{"compound": "alpha-beryllium chloride", "space_group": "Ibam, no. 72", "method": "CHGNet 0.3.0+D3(BJ) (machine-learned potential)", "volume of the conventional unit cell [Å³]": 253.7, "number of atoms in the cell": 12, "volume per atom [Å³]": 21.14}
{"compound": "PbAlGeH", "space_group": "P3m1, no. 156", "method": "RPBE", "volume of the conventional unit cell (4 atoms) [Å³]": 80.43, "volume per atom [Å³]": 20.11}
{"compound": "Ta2MoO8", "space_group": "Cmmm, no. 65", "method": "r2SCAN", "volume of the conventional unit cell (Z = 2) [Å³]": 303.5}
{"compound": "Ti2OTe2", "space_group": "I4/mmm, no. 139", "method": "LDA", "volume of the conventional unit cell [Å³]": 205.6, "number of atoms in the cell": 10}
{"compound": "TaNb3", "space_group": "Fm-3m", "method": "PET-MAD-S 1.6 (machine-learned potential)", "volume of the conventional unit cell [Å³]": 291.6, "number of formula units Z": 4}
{"compound": "L10 AuCu", "space_group": "P4/mmm", "method": "PBEsol", "volume of the conventional unit cell (2 atoms) [Å³]": 28.40}
{"compound": "SnCN2", "space_group": "P6_3/mmc, no. 194", "method": "MACE-MPA-0 (machine-learned potential)", "volume of the conventional unit cell (Z = 2) [Å³]": 133.9}
{"compound": "ZnHg3S4", "space_group": "P-43m", "method": "PET-OMat-S (machine-learned potential)", "volume of the conventional unit cell [Å³]": 200.8, "number of atoms in the cell": 8}
{"compound": "fluorite CdF2", "space_group": "Fm-3m", "method": "rev-vdW-DF2", "volume of the conventional unit cell [Å³]": 162.1, "number of formula units Z": 4}
{"compound": "CoPtCu6", "space_group": "P-6m2, no. 187", "method": "EAM (force field)", "volume of the conventional unit cell [Å³]": 93.25, "number of formula units Z": 1, "volume per atom [Å³]": 11.66}
{"compound": "BaSrCdAs2", "space_group": "Cmc2_1, no. 36", "method": "r2SCAN+D3(BJ)-ATM", "volume of the conventional unit cell [Å³]": 602.3, "number of atoms in the cell": 20, "volume per atom [Å³]": 30.11}
{"compound": "ordered Ba0.5Ca0.5Al2O4", "space_group": "Pm, no. 6", "method": "SCAN", "volume of the conventional unit cell (14 atoms) [Å³]": 157.1, "volume per atom [Å³]": 11.22}
{"compound": "Co3SeSi2S", "space_group": "R3m", "method": "PBE", "volume of the conventional unit cell (hexagonal axes, Z = 3) [Å³]": 279.9}
{"compound": "MgPt3", "space_group": "I4/mmm, no. 139", "method": "r2SCAN", "volume of the conventional unit cell (Z = 4) [Å³]": 243.7}
{"compound": "HfAl3Si", "space_group": "P4/nmm, no. 129", "method": "r2SCAN", "volume of the conventional unit cell (10 atoms) [Å³]": 169.3, "volume per atom [Å³]": 16.93}
{"compound": "CdTiO2Se", "space_group": "P4/mmm, no. 123", "method": "MACE-MPA-0 (machine-learned potential)", "volume of the conventional unit cell [Å³]": 79.88, "number of formula units Z": 1, "volume per atom [Å³]": 15.98}